DFT-r2SCAN gives Sc<sub>2</sub>TiRh<sub>3</sub> in P4/mmm a bare intraband plasma frequency ħω_p of 4.41 eV, a lowest of the three principal unscreened plasma energies of 3.76 eV, a lowest plasmon frequency of 11.25 eV, a negative of the ratio of the real to the imaginary part of the permittivity at 633 nm of 0.12, a solar energy absorption of an opaque layer of 44 % and a visible transmittance T<sub>vis</sub> at a film thickness of 10 nm of 38 %. DFT-r2SCAN gives Ca<sub>8</sub>CuN<sub>2</sub> in C2/m a bare intraband plasma frequency ħω_p of 2.29 eV, a lowest of the three principal unscreened plasma energies of 1.89 eV, a lowest plasmon frequency of 4.67 eV, an optical transparency window width ΔE above the plasmon of 0.00 eV, a negative of the ratio of the real to the imaginary part of the permittivity at 633 nm of 0.24 and a solar energy absorption of an opaque layer of 51 %.